DFT results

Q: What does r²SCAN give for ZnAuMg2Sr (I4mm)?
A: The stiffness coefficient c11 is 60.9 GPa, the stiffness coefficient c12 is 37.3 GPa, the stiffness coefficient c13 is 39.4 GPa, the stiffness coefficient c33 is 77.2 GPa, the stiffness coefficient c44 is 25.7 GPa and the stiffness coefficient c66 is 26.1 GPa.

Task: estimate the r²SCAN result for La3In4Al2 (C2/m).
Answer: stiffness coefficient c44 50.9 GPa, stiffness coefficient c55 20.3 GPa, stiffness coefficient c66 52.8 GPa, stiffness coefficient c15 -13.8 GPa, stiffness coefficient c25 9.1 GPa and stiffness coefficient c35 -23.0 GPa

Task: estimate the r²SCAN result for CrZr2S4 (C2/m).
Answer: stiffness coefficient c46 -14.7 GPa

Task: estimate the r2SCAN+U result for NiZn2TeO6 (C2/c) (remark: elastically unstable).
Answer: stiffness coefficient c44 70.5 GPa, stiffness coefficient c55 48.2 GPa, stiffness coefficient c66 -22.1 GPa, stiffness coefficient c15 -13.7 GPa, stiffness coefficient c25 -3.8 GPa and stiffness coefficient c35 -41.9 GPa

Task: estimate the r2SCAN+rVV10 result for CsCl-type BaTe.
Answer: stiffness coefficient c11 88.6 GPa, stiffness coefficient c12 10.5 GPa and stiffness coefficient c44 10.9 GPa

Task: estimate the r²SCAN result for Na3InP2O8 (C2/m).
Answer: stiffness coefficient c11 163 GPa, stiffness coefficient c12 37.1 GPa, stiffness coefficient c13 46.6 GPa, stiffness coefficient c22 180 GPa, stiffness coefficient c23 45.9 GPa and stiffness coefficient c33 136 GPa

Task: estimate the r²SCAN result for SrHfO3 (P4mm).
Answer: stiffness coefficient c11 358 GPa, stiffness coefficient c12 80.7 GPa, stiffness coefficient c13 83.1 GPa, stiffness coefficient c33 313 GPa, stiffness coefficient c44 74.2 GPa and stiffness coefficient c66 87.4 GPa

Q: What does r2SCAN+rVV10 give for C14H13NO6Zn (P-1)?
A: The stiffness coefficient c45 is -5.9 GPa, the stiffness coefficient c46 is 4.1 GPa and the stiffness coefficient c56 is -6.2 GPa.

Q: What does r²SCAN give for Mg2Pt9Sn (P4/mmm)?
A: The stiffness coefficient c11 is 292 GPa, the stiffness coefficient c12 is 176 GPa, the stiffness coefficient c13 is 171 GPa, the stiffness coefficient c33 is 285 GPa, the stiffness coefficient c44 is 93.0 GPa and the stiffness coefficient c66 is 107 GPa.

Task: estimate the r²SCAN result for AlNa3F6 (P21/c).
Answer: stiffness coefficient c46 -3.5 GPa

Task: estimate the r²SCAN result for Hf4ScN5 (I4/m).
Answer: stiffness coefficient c16 37.3 GPa

Q: What does r²SCAN give for ScCoP (Pnma)?
A: The stiffness coefficient c11 is 288 GPa, the stiffness coefficient c12 is 72.2 GPa, the stiffness coefficient c13 is 93.9 GPa, the stiffness coefficient c22 is 279 GPa, the stiffness coefficient c23 is 121 GPa and the stiffness coefficient c33 is 257 GPa.

Q: What does r²SCAN give for GaCdEr (P-62m)?
A: The stiffness coefficient c11 is 149 GPa, the stiffness coefficient c12 is 38.4 GPa, the stiffness coefficient c13 is 49.0 GPa, the stiffness coefficient c33 is 135 GPa and the stiffness coefficient c44 is 66.7 GPa.

Q: What does r²SCAN give for 6H-TiBaO3?
A: The stiffness coefficient c11 is 279 GPa, the stiffness coefficient c12 is 93.6 GPa, the stiffness coefficient c13 is 83.6 GPa, the stiffness coefficient c33 is 321 GPa and the stiffness coefficient c44 is 68.0 GPa.

Q: What does r²SCAN give for MoTa4C4 (I4/m)?
A: The stiffness coefficient c11 is 572 GPa, the stiffness coefficient c12 is 172 GPa, the stiffness coefficient c13 is 113 GPa, the stiffness coefficient c33 is 690 GPa, the stiffness coefficient c44 is 158 GPa and the stiffness coefficient c66 is 207 GPa.

Task: estimate the r²SCAN result for GeNb3O6 (P63/mcm).
Answer: stiffness coefficient c11 359 GPa, stiffness coefficient c12 108 GPa, stiffness coefficient c13 30.3 GPa, stiffness coefficient c33 180 GPa and stiffness coefficient c44 17.4 GPa